Formula & Space group & System & Functional & Remark & Result \\
\hline
SiH4 & I-43m & at 1 GPa & r²SCAN & - & electron band mass 0.82 m0 \\
AgIn$_{2}$PSe$_{2}$ & I$\bar{4}$m2 & self-trapped hole & r²SCAN+rVV10 & no self-trapped carrier was found & E$_{trap}$ 0.00 eV \\
Ta$_{4}$Ir$_{5}$ & I4/mmm & - & r²SCAN & - & ρλ along the worst axis 21.9 ×10⁻¹⁶ Ω m² \\
La2ScAu3Ga4 & P-4m2 & - & r²SCAN & metallic, and in good metals electrons carry most of the heat & bulk modulus divided by modulus of rigidity 2.61; longitudinal sound velocity v$_{L}$ 3.88 km s⁻¹; transverse sound velocity 1.95 km s⁻¹; average acoustic velocity 2.19 km s⁻¹; T$_{Debye}$ 235 K; theoretical minimum κ$_{L}$ 0.56 W/mK \\
NbCoIrAl & F-43m & 193Ir Mössbauer spectrum & r²SCAN & - & δ(Ir) relative to metallic Ir 1.20 mm/s; electric quadrupole splitting at the iridium nucleus 0.00 mm/s \\
AlAs/Zn0.1875Mg0.8125S on Ge(110) & - & - & HSE06 with spin–orbit coupling & - & valence band step from the second layer to the first layer 2.021 eV; theoretical bandgap of the first layer 1.967 eV; theoretical bandgap of the second layer 4.110 eV \\
B$_{2}$AsP & Pna2$_{1}$ & - & Boltzmann equation in r²SCAN & - & relative coherence contribution to the lattice thermal conductivity at room temperature (BTE, r2SCAN) 0.05 %; κ$_{L}$,max/κ$_{L}$,min at room temperature (r2SCAN, BTE) 1.10; lattice thermal conductivity along the least conductive direction at room temperature (BTE, r2SCAN) 202.94 W/mK; mean fractional phonon linewidth at room temperature from r²SCAN Boltzmann transport calculations 0.12 %; average lattice thermal conductivity at room temperature (r2SCAN) 214.0 W/mK \\
V$_{2}$Mo & Fmmm & - & r²SCAN & - & EPC constant λ 0.572; electronic MFP λ$_{e}$ (T = 300 K) 5.102 nm \\